DFT results

cubic CsO₄Cl (F4̄3m, no. 216); PBE+D3(BJ); unit cell volume 501.2 Å³; number of atoms in the cell 24
ZrYAs (I4/mmm, no. 139); DFT (PBEsol); unit cell volume (Z = 4) 255.9 Å³; volume per atom 21.33 Å³
Ga₂Cu₄N (I4₁/amd, no. 141); PET-MAD-S 1.6 (machine-learned potential) (remark: doubtful: it relaxed to a cell whose proportions differ from the given one's by over 8%); unit cell volume (28 atoms) 347.7 Å³
Mg₄PbTe₃Se₂ (C2/m, no. 12); hybrid DFT (HSE06); unit cell volume (20 atoms) 509.4 Å³